Simulation summary

We ran r2SCAN+rVV10 on Ba2SrCaSe4 (P2/m) and found that its C_V,m at 50 K is 90.4 J/(mol K), its C_V,m at 100 K is 157.6 J/(mol K), its C_V,m at 200 K is 187.2 J/(mol K), its C_V,m at 298 K is 193.6 J/(mol K), its C_V,m at 600 K is 198.4 J/(mol K) and its C_V,m at 1000 K is 199.2 J/(mol K).